DFT results

GFN1-xTB (tight binding) gives Al₄BP₅ (R3m) a shear modulus (Hill average) of 38.10 GPa, a Young's modulus (Hill average) of 98.85 GPa, an elastic constant C11 of 131.7 GPa, an elastic constant C12 of 61.26 GPa, an elastic constant C13 of 45.10 GPa and an elastic constant C33 of 165.1 GPa.

PET-MAD-S 1.6+D3(BJ) (machine-learned potential) gives ordered GeTe₀.₇₅S₀.₂₅Se (P1) a shear modulus (Hill average) of 10.68 GPa, a Young's modulus (Hill average) of 26.17 GPa, a highest zone-centre vibration of the computed cell of 361.6 cm⁻¹ and a Poisson's ratio (Hill average) of 0.225.

MACE-MPA-0 (machine-learned potential) predicts that InTiZr₄ (P4/mmm) has a shear modulus (Hill average) of 31.27 GPa, a Young's modulus (Hill average) of 84.96 GPa, an elastic constant C11 of 146.5 GPa, an elastic constant C12 of 59.38 GPa, an elastic constant C13 of 93.78 GPa and an elastic constant C33 of 114.8 GPa.

PET-OMat-S (machine-learned potential) gives ordered Sn₀.₀₆₂₅Ge₀.₈₇₅Si₀.₀₆₂₅ (P3m1) a shear modulus (Hill average) of 39.58 GPa, a Young's modulus (Hill average) of 95.50 GPa, an elastic constant C11 of 109.3 GPa, an elastic constant C12 of 30.75 GPa, an elastic constant C13 of 20.24 GPa and an elastic constant C33 of 127.2 GPa.

DFT (PBEsol) gives Li5CuO4 (C2/m) a shear modulus (Hill average) of 45.44 GPa, a Young's modulus (Hill average) of 115.5 GPa, a Poisson's ratio (Hill average) of 0.271, a longitudinal speed of sound in a polycrystal of 7.090 km/s and a transverse speed of sound in a polycrystal of 3.974 km/s.

SevenNet-l3i5 (machine-learned potential) predicts that AgMn₃Ca₂Ge₄ (C222) has a shear modulus (Hill average) of 28.47 GPa, a Young's modulus (Hill average) of 73.71 GPa, a highest zone-centre vibration of the computed cell of 257.5 cm⁻¹, an energy of mixing from CaAg2Ge2 and CaMn2Ge2 in the I4/mmm structure of 12.06 meV/atom, a Poisson's ratio (Hill average) of 0.295 and a longitudinal speed of sound in a polycrystal of 4.136 km/s.

PET-OMat-S (machine-learned potential) predicts that Zr2WRh (P4/mmm) has a shear modulus (Hill average) of 54.38 GPa, a Young's modulus (Hill average) of 146.8 GPa, an elastic constant C11 of 231.3 GPa, an elastic constant C12 of 155.1 GPa, an elastic constant C13 of 109.2 GPa and an elastic constant C33 of 261.0 GPa.

PET-OMat-S (machine-learned potential) gives Al₅PN₂Sb₂ (Imm2) a shear modulus (Hill average) of 30.58 GPa, a Young's modulus (Hill average) of 81.95 GPa, a Poisson's ratio (Hill average) of 0.340, a longitudinal speed of sound in a polycrystal of 5.677 km/s, a transverse speed of sound in a polycrystal of 2.795 km/s and an elastic Debye temperature of 352.9 K.

PET-OMAD-S (machine-learned potential) gives In3Ga2As2Sb3 (Cm) a shear modulus (Hill average) of 23.01 GPa, a Young's modulus (Hill average) of 59.50 GPa, a Poisson's ratio (Hill average) of 0.293, a Vickers hardness (empirical estimate) of 3.475 GPa, a longitudinal speed of sound in a polycrystal of 3.738 km/s and a transverse speed of sound in a polycrystal of 2.023 km/s.

PET-OMat-S (machine-learned potential) predicts that AlSnFe (I4mm) has a shear modulus (Hill average) of 42.37 GPa, a Young's modulus (Hill average) of 111.4 GPa, an elastic constant C11 of 146.5 GPa, an elastic constant C12 of 95.07 GPa, an elastic constant C13 of 81.31 GPa and an elastic constant C33 of 109.6 GPa.

DFT (PBEsol) predicts that ZrNbF6 (Fm-3m) has a shear modulus (Hill average) of 28.10 GPa, a Young's modulus (Hill average) of 77.21 GPa, an elastic constant C11 of 265.6 GPa, an elastic constant C12 of 20.32 GPa, an elastic constant C44 of 3.19 GPa and a Poisson's ratio (Hill average) of 0.374.

PET-OMAD-S (machine-learned potential) gives Ti3SnO8 (C222) a shear modulus (Hill average) of 45.40 GPa, a Young's modulus (Hill average) of 125.4 GPa, a highest zone-centre vibration of the computed cell of 791.4 cm⁻¹, an energy of mixing from TiO2 and SnO2 in the I41/amd structure of 29.60 meV/atom, a Poisson's ratio (Hill average) of 0.382 and a longitudinal speed of sound in a polycrystal of 7.259 km/s.